- C7Si5 (Cm): AM05 unit cell volume (24 atoms) 234.3 Å³